Simulation summary

1. Ba<sub>3</sub>ZnPtO<sub>6</sub> (space group #167): r2SCAN field gradient Vzz (Ba) 11.1 ×10²¹ V/m², field gradient's asymmetry (Ba) 0.30, quadrupole coupling size (Ba) 63.2 MHz, highest NQR line (Ba) 32.1 MHz, field gradient Vzz (Zn) -4.06 ×10²¹ V/m², field gradient's asymmetry (Zn) 0.00
2. Hf<sub>2</sub>Nb<sub>2</sub>Zn (space group #139): r2SCAN field gradient Vzz (Hf) -0.98 ×10²¹ V/m², field gradient's asymmetry (Hf) 0.00, quadrupole coupling size (Hf) 79.8 MHz, highest NQR line (Hf) 17.1 MHz, field gradient Vzz (Nb) 5.08 ×10²¹ V/m², field gradient's asymmetry (Nb) 0.00
3. Li<sub>3</sub>Y<sub>2</sub>NpSe<sub>6</sub> (space group #12): r2SCAN field gradient Vzz (Y) 0.59 ×10²¹ V/m², field gradient's asymmetry (Y) 0.10
4. Cu<sub>2</sub>ZrSn<sub>2</sub>S<sub>5</sub> (space group #12): r2SCAN field gradient Vzz (Cu) 1.15 ×10²¹ V/m², field gradient's asymmetry (Cu) 0.80, quadrupole coupling size (Cu) 6.11 MHz, highest NQR line (Cu) 3.36 MHz, field gradient Vzz (Zr) 5.82 ×10²¹ V/m², field gradient's asymmetry (Zr) 0.29
5. Sc<sub>4</sub>Rh<sub>2</sub>PdGa (space group #166): r2SCAN field gradient Vzz (Ga) 0.48 ×10²¹ V/m², field gradient's asymmetry (Ga) 0.00, quadrupole coupling size (Ga) 1.97 MHz, highest NQR line (Ga) 0.984 MHz
6. KSrMnBr<sub>5</sub> (space group #15): r2SCAN+U+rVV10 field gradient Vzz (K) 1.89 ×10²¹ V/m², field gradient's asymmetry (K) 0.28, quadrupole coupling size (K) 2.76 MHz, highest NQR line (K) 1.40 MHz, field gradient Vzz (Sr) -5.21 ×10²¹ V/m², field gradient's asymmetry (Sr) 0.24
7. CeRuSi<sub>2</sub> (space group #11): r2SCAN field gradient Vzz (Ru) -4.01 ×10²¹ V/m², field gradient's asymmetry (Ru) 0.23, quadrupole coupling size (Ru) 44.6 MHz, highest NQR line (Ru) 13.3 MHz
8. Mn<sub>3</sub>Pt<sub>4</sub>Cu (space group #47): r2SCAN field gradient Vzz (Cu) -1.50 ×10²¹ V/m², field gradient's asymmetry (Cu) 0.42, quadrupole coupling size (Cu) 7.97 MHz, highest NQR line (Cu) 4.10 MHz
9. Y2NiB4O10 (space group P21/c): r2SCAN+U field gradient Vzz (Y) 8.02 ×10²¹ V/m², field gradient's asymmetry (Y) 0.25, field gradient Vzz (Ni) -6.12 ×10²¹ V/m², field gradient's asymmetry (Ni) 0.78, quadrupole coupling size (Ni) 24.0 MHz, highest NQR line (Ni) 13.2 MHz
10. Sr<sub>2</sub>CdBiAs (space group #36): r2SCAN+rVV10 field gradient Vzz (As) 12.2 ×10²¹ V/m², field gradient's asymmetry (As) 0.55, quadrupole coupling size (As) 91.6 MHz, highest NQR line (As) 48.1 MHz
11. RaGdFe<sub>2</sub>O<sub>5</sub> (space group #123): r2SCAN+U field gradient Vzz (Fe) -1.08 ×10²¹ V/m², field gradient's asymmetry (Fe) 0.30
12. RbCeGeS<sub>4</sub> (space group #11): r2SCAN+rVV10 field gradient Vzz (Rb) 2.56 ×10²¹ V/m², field gradient's asymmetry (Rb) 0.34, quadrupole coupling size (Rb) 8.26 MHz, highest NQR line (Rb) 4.21 MHz, field gradient Vzz (Ge) -2.57 ×10²¹ V/m², field gradient's asymmetry (Ge) 0.27
13. AgAlP<sub>2</sub>S<sub>6</sub> (space group #43): r2SCAN field gradient Vzz (Ag) -2.82 ×10²¹ V/m², field gradient's asymmetry (Ag) 0.35, field gradient Vzz (Al) -0.25 ×10²¹ V/m², field gradient's asymmetry (Al) 0.19, quadrupole coupling size (Al) 0.877 MHz, highest NQR line (Al) 0.261 MHz
14. BaSrMnSe3 (space group Pnma): r2SCAN+rVV10 field gradient Vzz (Ba) -4.62 ×10²¹ V/m², field gradient's asymmetry (Ba) 0.24, quadrupole coupling size (Ba) 26.4 MHz, highest NQR line (Ba) 13.3 MHz, field gradient Vzz (Sr) 2.52 ×10²¹ V/m², field gradient's asymmetry (Sr) 0.99
15. Pd5Ag2Sn (space group I4/mmm): r2SCAN field gradient Vzz (Ag) -0.07 ×10²¹ V/m², field gradient's asymmetry (Ag) 0.00, field gradient Vzz (Sn) -4.20 ×10²¹ V/m², field gradient's asymmetry (Sn) 0.00
16. Sr3Cu2 (space group R-3): r2SCAN field gradient Vzz (Cu) -2.43 ×10²¹ V/m², field gradient's asymmetry (Cu) 0.73, quadrupole coupling size (Cu) 12.9 MHz, highest NQR line (Cu) 7.00 MHz
17. ScFe<sub>2</sub>NiC (space group #123): r2SCAN field gradient Vzz (Ni) -3.06 ×10²¹ V/m², field gradient's asymmetry (Ni) 0.54, quadrupole coupling size (Ni) 12.0 MHz, highest NQR line (Ni) 6.28 MHz, field gradient Vzz (C) 0.43 ×10²¹ V/m², field gradient's asymmetry (C) 0.82
18. KCr3O8 (space group C2/m): r2SCAN+U field gradient Vzz (K) -2.34 ×10²¹ V/m², field gradient's asymmetry (K) 0.03, quadrupole coupling size (K) 3.41 MHz, highest NQR line (K) 1.70 MHz
19. Cs<sub>3</sub>U<sub>2</sub>O<sub>6</sub>(AsO<sub>4</sub>) (space group #15): r2SCAN field gradient Vzz (As) 1.90 ×10²¹ V/m², field gradient's asymmetry (As) 0.45, quadrupole coupling size (As) 14.3 MHz, highest NQR line (As) 7.38 MHz
20. CaLa2YAs4 (space group P2/m): r2SCAN+rVV10 field gradient Vzz (Ca) -0.10 ×10²¹ V/m², field gradient's asymmetry (Ca) 0.45, quadrupole coupling size (Ca) 0.102 MHz, highest NQR line (Ca) 0.021 MHz, field gradient Vzz (Y) -0.28 ×10²¹ V/m², field gradient's asymmetry (Y) 0.62
21. CaZnSbH (space group #156): r2SCAN field gradient Vzz (H) 0.46 ×10²¹ V/m², field gradient's asymmetry (H) 0.00, quadrupole coupling size (H) 0.032 MHz, highest NQR line (H) 0.024 MHz
22. Cu<sub>3</sub>ZrSe<sub>4</sub> (space group #38): r2SCAN field gradient Vzz (Zr) -8.69 ×10²¹ V/m², field gradient's asymmetry (Zr) 0.06, quadrupole coupling size (Zr) 37.0 MHz, highest NQR line (Zr) 11.1 MHz
23. WCoPt<sub>2</sub> (space group #139): r2SCAN field gradient Vzz (W) 4.24 ×10²¹ V/m², field gradient's asymmetry (W) 0.24, field gradient Vzz (Co) -4.01 ×10²¹ V/m², field gradient's asymmetry (Co) 0.32, quadrupole coupling size (Co) 40.7 MHz, highest NQR line (Co) 8.63 MHz
24. Ca<sub>2</sub>Ga<sub>2</sub>Al<sub>5</sub> (space group #123): r2SCAN field gradient Vzz (Ga) -1.57 ×10²¹ V/m², field gradient's asymmetry (Ga) 0.00, quadrupole coupling size (Ga) 6.49 MHz, highest NQR line (Ga) 3.24 MHz